Q: What does DFT (r2SCAN) give for CuZr$_3$O (Cmcm)?
A: The resistivity at 300 K (a) is 50 μΩ cm, the resistivity at 300 K (b) is 180 μΩ cm and the resistivity at 300 K (c) is 140 μΩ cm.

Task: estimate the DFT (r2SCAN) result for Ni$_4$Ta (I4/m).
Answer: bulk modulus 236 GPa

Task: estimate the DFT (r2SCAN) result for stannite-type SnMgCu$_2$Se$_4$.
Answer: elastic constant (C11) 76.7 GPa, elastic constant (C12) 52.2 GPa, elastic constant (C13) 49.8 GPa, elastic constant (C33) 77.8 GPa, elastic constant (C44) 30.4 GPa and elastic constant (C66) 33.7 GPa

Task: estimate the hybrid DFT (HSE06) result for C$_8$H$_3$Cl$_3$N$_2$O$_2$ (P-1).
Answer: computed band gap 3.9 eV

Q: What does DFT (r2SCAN) give for AuPdCa$_2$ (Fm-3m)?
A: The colour CIELAB (L*) is 85, the colour CIELAB (a*) is 3, the colour CIELAB (b*) is 14 and the colour CIELAB (C*) is 14.

Task: estimate the DFT (LDA) result for the NiTiGeSi(100) surface (Pmn2$_1$) (3.8 Å slab) (remark: doubtful: it includes the strain energy of another functional's geometry).
Answer: surface energy 1.6 J/m2

Q: What does DFT (r2SCAN) give for ZnCu$_2$Ni (P4/mmm)?
A: The rms displacement along one axis at 298 K (Ni) is 0.075 Å, the rms displacement along one axis at 298 K (Cu) is 0.076 Å and the rms displacement along one axis at 298 K (Zn) is 0.075 Å.

Q: What does DFT (r2SCAN) give for Ga$_3$Ge (I4/mmm)?
A: The interband ε2 (3 eV) is 7.9 and the interband ε2 (5 eV) is 1.7.

Q: What does DFT (r2SCAN) give for Al$_2$Ru$_2$Ce$_2$C (C2/m) (-1.5% strain along [100], no Poisson relaxation) (remark: doubtful: the cells may be in different spin or electronic states, so their differences needn't come from the stated change)?
A: The magnetic moment is 0.2 μB/atom.

Task: estimate the hybrid DFT (HSE06) result for V$_4$CrMnO$_{12}$ (P1).
Answer: computed least direct gap 1.52 eV

Task: estimate the DFT (r2SCAN) result for Ba2MgSbO6 (Fm-3m).
Answer: unscreened plasma energy of free electrons 1.65 eV, lowest plasmon 1.08 eV, width of clear window above plasmon 0.00 eV, sunlight absorbed by an opaque piece 84 %, daylight through a 10 nm film 98 % and mean interband ε2 from 800 to 2500 nm 2.6

Q: What does r2SCAN and r2SCAN+rVV10 give for Ba$_4$TeS$_3$ (Cmmm)?
A: The electronic permittivity is 4.71, the ionic permittivity is 8.93, the refractive index is 2.17, the birefringence is 0.009, the reflectance below the gap is 0.136 and the electronic polarisability is 37.2 Å³ per formula unit.

Q: What does DFT (r2SCAN) give for RuNiZrSc (Pmmm)?
A: The bulk modulus is 152 GPa.

Task: estimate the hybrid DFT (HSE06) result for $\mathrm{Cl_{i}}$ in a-Al$_2$MgO$_4$ (remark: this method missed its lab check; a learned potential made the glass).
Answer: standard deviation over sites of the vertical level above valence band (charge 0 to -1) 0.33 eV

Task: estimate the hybrid DFT (HSE06) result for CuLaS$_2$ (Pmma).
Answer: lowest optical phonon at the zone centre (negative if imaginary) 28.86 cm⁻¹

Task: estimate the r2SCAN+rVV10 result for amorphous tin indium aluminum oxide (Sn$_{0.65}$In$_{0.22}$Al$_{0.13}$O$_{1.825}$) (remark: a learned potential made the glass).
Answer: density 6.315 g/cm³, Young's modulus 127 GPa, mean coordination of the cations 5.73, mean bond length 2.062 Å and formation energy -1.92 eV/atom